DFT results

Task: estimate the r2SCAN+rVV10 result for C23H13Cl2NO in P-1, No. 2.
Answer: splitting of the top two valence bands 0.05 eV

Q: What does r2SCAN+rVV10 give for tin oxalate (SnC2O4) in C2/c, No. 15 ((001)-plane biaxial strain: -1%)?
A: The cell volume per atom is 13.0 Å³/atom.

Task: estimate the r2SCAN+U result for the (001) surface of Mn2CrSbO6 in P21/c (ending in 2 O over CrSb, from the bulk band edges).
Answer: valence band maximum below the vacuum level 5.73 eV

Q: What does HSE06 give for Cu2InBS4 in I-4?
A: The cell volume per atom is 17.7 Å³/atom.

Task: estimate the r2SCAN+rVV10 result for WMoSe4 in P-6m2 (at 600 K).
Answer: frequency at which the normalised accumulated lattice thermal conductivity reaches 50% 68 cm-1 and frequency at which the normalised accumulated lattice thermal conductivity reaches 90% 118 cm-1

Task: estimate the r2SCAN result for Ca2PbF8 in C2/m, No. 12.
Answer: computed Eg^dir 3.40 eV and computed band gap including spin-orbit coupling 3.42 eV

Q: What does r2SCAN+rVV10 give for chalcopyrite cadmium tin diarsenide in I-42d, No. 122?
A: The G is 25.3 GPa, the E-modulus is 66.3 GPa, the Poisson's ratio σ is 0.31, the theoretical density is 5.66 g cm⁻³, the inverse volume compressibility is 57.7 GPa and the universal anisotropy index A^U is 0.80.
Experiment gives it a Young's modulus of 75.3 GPa and a density of 5.716 g/cm³ (chalcopyrite, X-ray).

Task: estimate the r2SCAN+rVV10 result for Cs2InAcBr6 in P21/c.
Answer: computed energy band gap 3.42 eV

Task: estimate the r2SCAN result for Mg3Au8 in C2/m.
Answer: DOS at the Fermi level 0.26 per eV per atom

Q: What does r2SCAN give for Y4O4S3 in Amm2, No. 38 (temperature: 600 K)?
A: The grain-interior phonon thermal conductivity parallel to a at 100 nm grain size is 3.4 W/m·K, the lattice thermal conductivity along the b axis within a single 100 nm grain is 4.0 W/m·K and the lattice thermal conductivity along the c axis within a single 100 nm grain is 1.4 W/m·K.

Task: estimate the r2SCAN+rVV10 with HSE06 band edges result for Se on Ge's site in Tl2GeSe3 in P-1.
Answer: transition level ε(+2/0) measured from the VBM 0.33 eV, transition level ε(+2/0) measured down from the CBM 1.27 eV, transition level ε(-1/-2) measured from the VBM 0.86 eV and transition level ε(-1/-2) measured down from the CBM 0.73 eV

Task: estimate the r2SCAN result for Ta5CrMn4 in P4/mmm, No. 123.
Answer: D(EF) with spin-orbit interaction 0.32 per eV per atom and E_coh (SOC) 5.50 eV atom⁻¹